Simulation summary

Formula & Symmetry & Case & Method & Remark & Result \\
\hline
magnesium cadmium palladium silicide (MgCdPd$_3$Si) & R3m & +1.6% uniaxial strain along [1-100], other dimensions held & r²SCAN & - & density of electronic states g(E) within roughly 0.2 eV on either side of the Fermi level 0.203 states/eV per atom; energy difference ΔE with respect to the unstrained lattice 2.567 meV/atom; stress along the uniaxial loading direction (positive for tension) 3.094 GPa \\
Mg-Al compound MgAl$_5$ & P$\bar{6}$2m & on the lattice of MgGa5 & PBEsol & doubtful & density of electronic states g(E) within roughly 0.2 eV on either side of the Fermi level 0.430 states/eV per atom; polarization-averaged intraband plasma energy 10.36 eV; in-plane Drude plasma frequency 10.28 eV \\
Sc-In compound Sc$_2$In$_3$ & P4/m & - & r²SCAN+D3(BJ) & - & density of electronic states g(E) within roughly 0.2 eV on either side of the Fermi level 0.640 states/eV per atom \\
Zr-Ir-Al compound ZrIr$_6$Al & P4/mmm & +1% uniaxial strain along [001] & r²SCAN+SOC & - & density of electronic states g(E) within roughly 0.2 eV on either side of the Fermi level 0.786 states/eV per atom; energy difference ΔE with respect to the unstrained lattice 1.065 meV/atom; stress along the uniaxial loading direction (positive for tension) 2.202 GPa \\
LaHfC & Pmmn & - & PBEsol & - & density of electronic states g(E) within roughly 0.2 eV on either side of the Fermi level 0.869 states/eV per atom; polycrystalline shear modulus in the Voigt-Reuss-Hill approximation 29.49 GPa; E$_{VRH}$ 73.32 GPa; polarization-averaged intraband plasma energy 3.268 eV; direction-averaged ρλ 15.60 10⁻¹⁶ Ω m²; Poisson's ratio ν$_H$ in the Hill approximation 0.243 \\
Ni2AsSe2 & P63/mmc & sheet, 2 layers & r²SCAN+D3(BJ) & - & density of electronic states g(E) within roughly 0.2 eV on either side of the Fermi level 0.470 states/eV per atom \\
L21 NbRu$_2$Al & - & +1% biaxial strain in the (001) plane & PBEsol & - & density of electronic states g(E) within roughly 0.2 eV on either side of the Fermi level 0.079 states/eV per atom; energy difference ΔE with respect to the unstrained lattice 4.117 meV/atom; average in-plane stress (tensile positive) 4.572 GPa \\
cobalt nitride (Co$_6$N) & P$\bar{3}$1m & - & r²SCAN+rVV10 & - & density of electronic states g(E) within roughly 0.2 eV on either side of the Fermi level 0.818 states/eV per atom; spin polarization ratio near the Fermi energy -58.83 %; maximum local spin moment 1.932 Bohr magnetons \\
titanium selenide (Ti$_3$Se$_2$) & I4/mmm & - & HISS & - & density of electronic states g(E) within roughly 0.2 eV on either side of the Fermi level 0.279 states/eV per atom \\
GaAl3N3P & P3m1 & - & BEEF-vdW & - & density of electronic states g(E) within roughly 0.2 eV on either side of the Fermi level 0.153 states/eV per atom \\
La$_2$PdZnAs$_2$O$_2$ & P$\bar{4}$m2 & +2.4% biaxial strain in the (110) plane & r²SCAN & - & density of electronic states g(E) within roughly 0.2 eV on either side of the Fermi level 0.457 states/eV per atom; energy difference ΔE with respect to the unstrained lattice 8.353 meV/atom; average in-plane stress (tensile positive) 2.898 GPa \\
Fe-Cr-Mn compound Fe$_2$CrMn & Fm$\bar{3}$m & - & WC & doubtful & density of electronic states g(E) within roughly 0.2 eV on either side of the Fermi level 1.050 states/eV per atom; average electron speed at the Fermi level 2.277 10⁵ m/s; spin polarization ratio near the Fermi energy 29.21 %; maximum local spin moment 2.363 Bohr magnetons \\
HfWS$_2$Te$_2$ & P3m1 & - & vdW-DF-cx+SOC & - & density of electronic states g(E) within roughly 0.2 eV on either side of the Fermi level 0.391 states/eV per atom \\
barium cobalt germanide (BaCo$_2$Ge) & P6$_3$/mmc & at 1.5 GPa & HSE06 & - & density of electronic states g(E) within roughly 0.2 eV on either side of the Fermi level 0.260 states/eV per atom; spin polarization ratio near the Fermi energy -24.42 %; maximum local spin moment 1.932 Bohr magnetons \\
niobium selenide (Nb$_2$Se) & P4/nmm & nanosheet, 3 layers & LDA & - & density of electronic states g(E) within roughly 0.2 eV on either side of the Fermi level 0.665 states/eV per atom \\
Cl & I4/mmm & - & HSE06 & - & density of electronic states g(E) within roughly 0.2 eV on either side of the Fermi level 0.362 states/eV per atom; average electron speed at the Fermi level 13.71 10⁵ m/s \\
V-Mo-Ru compound V$_4$Mo$_3$Ru$_2$ & P$\bar{3}$m1 & at 8 GPa & LAK & - & density of electronic states g(E) within roughly 0.2 eV on either side of the Fermi level 0.609 states/eV per atom \\
CrIr7 & Fm-3m & - & LDA & - & density of electronic states g(E) within roughly 0.2 eV on either side of the Fermi level 0.874 states/eV per atom; spin polarization ratio near the Fermi energy 12.10 %; polycrystalline shear modulus in the Voigt-Reuss-Hill approximation 248.9 GPa; E$_{VRH}$ 614.1 GPa; elastic constant C$_{11}$ 648.0 GPa; elastic constant C$_{12}$ 252.1 GPa \\
LaRh$_2$B$_2$C & I4/mmm & - & HSE06 & - & density of electronic states g(E) within roughly 0.2 eV on either side of the Fermi level 0.245 states/eV per atom \\
Zr-Ni-Sn compound Zr$_4$NiSn & I422 & - & LDA & - & density of electronic states g(E) within roughly 0.2 eV on either side of the Fermi level 1.231 states/eV per atom \\
Rh-Pt-In compound RhPt$_3$In & Cmcm & (001) facet, 5.9 Å film & HSE12 & doubtful & density of electronic states g(E) within roughly 0.2 eV on either side of the Fermi level 0.500 states/eV per atom \\
Cu-Sn compound CuSn$_2$ & C2/m & - & PBEsol & - & density of electronic states g(E) within roughly 0.2 eV on either side of the Fermi level 0.367 states/eV per atom; polarization-averaged intraband plasma energy 7.882 eV; direction-averaged ρλ 9.126 10⁻¹⁶ Ω m² \\
Au-Pd-In compound AuPd$_2$In$_3$ & P4/mmm & - & HSE06 & - & density of electronic states g(E) within roughly 0.2 eV on either side of the Fermi level 0.234 states/eV per atom \\
yttrium hafnium nitride (YHf$_5$N$_6$) & C2/m & (010) facet, 4.8 Å film & HSEsol & - & density of electronic states g(E) within roughly 0.2 eV on either side of the Fermi level 0.497 states/eV per atom \\
V-Mo compound V$_3$Mo$_2$ & R$\bar{3}$m & - & LDA & - & density of electronic states g(E) within roughly 0.2 eV on either side of the Fermi level 0.854 states/eV per atom \\
Ti4MoWC4 & Pm & +1.5% biaxial strain in the (001) plane & PBEsol & - & density of electronic states g(E) within roughly 0.2 eV on either side of the Fermi level 0.437 states/eV per atom; energy difference ΔE with respect to the unstrained lattice 7.140 meV/atom; average in-plane stress (tensile positive) 6.466 GPa \\
SrSi & Pnma & - & OFR2 & - & density of electronic states g(E) within roughly 0.2 eV on either side of the Fermi level 0.297 states/eV per atom \\
SrNi2Sb2 & I4/mmm & - & PBEsol & - & density of electronic states g(E) within roughly 0.2 eV on either side of the Fermi level 0.490 states/eV per atom \\
La3RuPb & Pm-3m & on the lattice of La3RuSn & r²SCAN & - & density of electronic states g(E) within roughly 0.2 eV on either side of the Fermi level 0.520 states/eV per atom; polycrystalline shear modulus in the Voigt-Reuss-Hill approximation 27.83 GPa; E$_{VRH}$ 71.80 GPa; elastic constant C$_{11}$ 97.05 GPa; elastic constant C$_{12}$ 37.04 GPa; elastic constant C$_{44}$ 26.46 GPa \\
TaSn2 & Fddd & (100) surface, 7.0 Å film & PBEsol & - & density of electronic states g(E) within roughly 0.2 eV on either side of the Fermi level 0.759 states/eV per atom \\
Mg-Al-In compound MgAlIn$_2$ & I$\bar{4}$m2 & -1.5% biaxial strain in the (001) plane & TM & - & density of electronic states g(E) within roughly 0.2 eV on either side of the Fermi level 0.393 states/eV per atom; average electron speed at the Fermi level 12.89 10⁵ m/s; average in-plane stress (tensile positive) -1.434 GPa \\
Pd-Cu-Sn compound Pd$_2$CuSn & I4/mmm & -4.5% biaxial strain in the (010) plane & PBEsol & - & density of electronic states g(E) within roughly 0.2 eV on either side of the Fermi level 0.325 states/eV per atom; average electron speed at the Fermi level 9.354 10⁵ m/s; energy difference ΔE with respect to the unstrained lattice 27.69 meV/atom; average in-plane stress (tensile positive) -6.377 GPa \\